First-principles data

Tm2NiGe6 in Amm2, No. 38 was studied in r²SCAN, where its cell volume equals 334.1 Å³ and its number of atoms in the cell equals 18.

NaBiW2Se8 in C2/m, No. 12 was studied in HSE, where its unit-cell volume (Z = 4) equals 1286 Å³.

Within vdW-DF-cx, NaAgZnSnS4 in I-4 is found to have a conventional cell volume (Z = 2) of 375.9 Å³.

SiC in P3m1, No. 156 was studied in GFN1-xTB (tight binding), where its cell volume (Z = 3) equals 70.96 Å³.

NaIn2AlF6 in Fm-3m, No. 225 was studied in HSE, where its cell volume (Z = 4) equals 592.0 Å³.

Sc4GaO in Cmcm, No. 63 was studied in r²SCAN, where its unit-cell volume (Z = 4) equals 423.6 Å³.

Pb6SeTe5 in C2/m, No. 12 was studied in GFN1-xTB (tight binding), where its unit-cell volume equals 703.6 Å³, its number of formula units Z equals 2 and its volume per atom equals 29.32 Å³.

Within r²SCAN, Pb3ZnSnS5 in R3m, No. 160 is found to have a volume of the unit cell (hexagonal axes, 30 atoms) of 741.0 Å³.

Rb2NaRhF6 in Fm-3m, No. 225 was studied in r²SCAN, where its unit cell volume equals 607.4 Å³ and its number of formula units Z equals 4.

Mg2ZrZn6 in P6/mmm, No. 191 was studied in LDA, where its unit cell volume equals 141.7 Å³ and its number of atoms in the cell equals 9.

Within PET-MAD-S 1.6 (machine-learned potential), Sc2SbTe in R3m is found to have a cell volume (hexagonal axes, Z = 3) of 311.5 Å³.

Within r²SCAN, NiRh3B2 in Ibam is found to have a volume of the unit cell (24 atoms) of 271.4 Å³ and a volume per atom of 11.31 Å³.

Pd19Pt2Au6O30 in Immm, No. 71 was studied in r²SCAN, where its unit cell volume equals 1469 Å³, its number of atoms in the cell equals 114 and its volume per atom equals 12.89 Å³.

AsPO4 in P21/m, No. 11 was studied in r2SCAN+rVV10, where its cell volume V (12 atoms) equals 151.0 Å³ and its volume per atom equals 12.58 Å³.

Within PET-OMat-S (machine-learned potential), RbAgAu6S4 in Cm, No. 8 is found to have a volume of the unit cell (Z = 2) of 661.3 Å³.

Within PET-OMat-S+D3(BJ) (machine-learned potential), C4H8CuN2O4 in P21/c, No. 14 is found to have a volume of the unit cell (76 atoms) of 628.6 Å³.

Within CHGNet 0.3.0 (machine-learned potential), CdZnSe2 in P3m1, No. 156 is found to have a unit cell volume of 106.3 Å³ and a number of formula units Z of 1.

Within HSE, Mg4ZnNi3O8 in P-6m2, No. 187 is found to have a cell volume (Z = 1) of 176.8 Å³.

Within HSE, Hf3TiN in Pm-3m, No. 221 is found to have a volume of the conventional unit cell (5 atoms) of 88.02 Å³ and a volume per atom of 17.60 Å³.

Within PET-OMat-S (machine-learned potential), Ru5Au in P4/mmm, No. 123 is found to have a volume of the unit cell of 87.00 Å³ and a number of atoms in the cell of 6.

V2Rh4GeAs in P4/mmm, No. 123 was studied in GGA-PBE, where its cell volume V equals 112.0 Å³, its number of atoms in the cell equals 8 and its volume per atom equals 14.00 Å³.

Within PET-OMat-S (machine-learned potential), ZrTaW4 in P63mc, No. 186 is found to have a conventional cell volume of 217.6 Å³ and a number of atoms in the cell of 12.

Within r²SCAN, NiSn in P213, No. 198 is found to have a volume of the unit cell (Z = 4) of 128.5 Å³.

Within r2SCAN+rVV10, ordered Rb0.6Na0.4 in Fdd2, No. 43 is found to have a unit cell volume of 2672 Å³ and a number of atoms in the cell of 40.

Ti3Ga2N in P4132, No. 213 was studied in r²SCAN, where its unit cell volume equals 319.2 Å³ and its number of formula units Z equals 4.

Within HSE06+D3(BJ), N2Te3O2 in C2/c, No. 15 is found to have a cell volume V (Z = 4) of 469.0 Å³.

Y2NbRu2 in Immm was studied in r²SCAN, where its unit cell volume (10 atoms) equals 210.7 Å³.

Pd3Si2 in P-6m2, No. 187 was studied in LAK (remark: doubtful: it relaxed to a cell whose proportions differ from the given one's by over 8%), where its unit-cell volume (5 atoms) equals 81.66 Å³.

CuIn5 in P4/mmm, No. 123 was studied in PET-MAD-S 1.6 (machine-learned potential), where its volume of the unit cell equals 137.5 Å³ and its number of formula units Z equals 1.

GaSCl in Pmn21 was studied in r2SCAN+rVV10, where its unit cell volume (Z = 2) equals 140.5 Å³ and its volume per atom equals 23.41 Å³.

Within SevenNet-0 (machine-learned potential), NbW2 in I4/mmm, No. 139 is found to have a cell volume V of 100.9 Å³ and a number of formula units Z of 2.

Cs2Na2ZrSe4 in C222, No. 21 was studied in GAM, where its cell volume equals 720.4 Å³, its number of atoms in the cell equals 18 and its volume per atom equals 40.02 Å³.